## cubic Cs4CaMn3Cl12 in Im-3m
r2SCAN+U+rVV10 results
formation energy per atom: -2.14 eV/atom

## orthorhombic MgPbGeSnSe4 in Imma
DFT (PBEsol) results
formation energy per atom: -0.55 eV/atom

## monoclinic Ag2In2SeTe3 in C2
DFT (PBEsol) results
formation energy per atom: -0.25 eV/atom

## monoclinic La2CuTe4 in P21
r2SCAN+rVV10 results
formation energy per atom: -1.37 eV/atom

## YAuGa2 in Cmcm
r2SCAN meta-GGA results
formation energy per atom: -0.73 eV/atom

## tetragonal PdNi4AlP in P4/mmm
r2SCAN meta-GGA results
formation energy per atom: -0.57 eV/atom

## monoclinic BiSnSe2I in P21/m
r2SCAN+rVV10 results
formation energy per atom: -0.40 eV/atom

## monoclinic Th5Pd2 in C2/c
DFT-LDA results
formation energy per atom: -0.35 eV/atom

## tetradymite (Bi2Te2S) in R-3m
rev-vdW-DF2 results
formation energy per atom: -0.30 eV/atom

## trigonal MoGeO2 in P3m1
HSE06 hybrid DFT results
remark: doubtful: it includes the strain energy of another functional's geometry
formation energy per atom: -1.10 eV/atom

## orthorhombic Cs4Mg2PbSn in Amm2
r2SCAN meta-GGA results
formation energy per atom: -0.25 eV/atom

## monoclinic VMoB3 in C2/m, 2 + 2 superlattice
SOGGA results
formation energy per atom: -0.70 eV/atom

## monoclinic Cs2SrSn2Se4 in C2/m
HSE06 hybrid DFT results
formation energy per atom: -1.18 eV/atom

## monoclinic TiW in P21/m
r2SCAN meta-GGA results
formation energy per atom: 0.01 eV/atom

## monoclinic C7H9BrCuN in C2/c
r2SCAN+rVV10 results
formation energy per atom: -0.12 eV/atom

## AuCd3 in P63cm
r2SCAN meta-GGA results
formation energy per atom: -0.17 eV/atom

## half-Heusler TbPtSb
r2SCAN meta-GGA results
formation energy per atom: -1.38 eV/atom

## SrMg30TiO32 in P4/mmm
r2SCAN+U results
formation energy per atom: -2.98 eV/atom

## Ti2Nb2Ge3 in R-3m
DFT (PBEsol) results
formation energy per atom: -0.28 eV/atom

## orthorhombic V5Ru2Pt3 in Cmmm
r2SCAN meta-GGA results
formation energy per atom: -0.47 eV/atom

## orthorhombic Ir2S3 (iridium(III) sulfide) in Pbcn
PBE+D3 results
formation energy per atom: -0.46 eV/atom
expt.: formation enthalpy = -56 kcal/mol (298 K)

## hexagonal Cs3As (cesium arsenide) in P63cm
vdW-DF3-opt2 results
formation energy per atom: -0.37 eV/atom

## Nb2Ge in I4/mcm
r2SCAN+SOC results
remark: doubtful: it includes the strain energy of another functional's geometry
formation energy per atom: -0.43 eV/atom

## tetragonal Zr2MoSi2 in P4/mbm
PET-OMAD-S (machine-learned potential) results
formation energy per atom: -0.87 eV/atom

## Ti5Au in Cmmm
r2SCAN meta-GGA results
formation energy per atom: -0.17 eV/atom

## orthorhombic HfTiZrNi4Si4 in Imm2
HSE06 hybrid DFT results
formation energy per atom: -0.90 eV/atom

## hexagonal Ba3Sr3Zn2In in P-62m
r2SCAN meta-GGA results
formation energy per atom: -0.21 eV/atom

## hexagonal Hf3BeB5 in P-62m
r2SCAN meta-GGA results
formation energy per atom: -0.96 eV/atom

## monoclinic Mg3ScAlSiO8 in Cm
HSE06 hybrid DFT results
formation energy per atom: -2.96 eV/atom

## rhombohedral Mg4PdPtCu6 in R-3m, 2 + 2 superlattice
MACE-MPA-0 (machine-learned potential) results
formation energy per atom: -0.32 eV/atom

## B2 LaMg
LAK results
formation energy per atom: -0.13 eV/atom
expt.: formation enthalpy = -4.3 kcal/mol, or -0.0932 eV/atom (298 K)

## hexagonal CaMgZn in P-62m
r2SCAN meta-GGA results
formation energy per atom: -0.21 eV/atom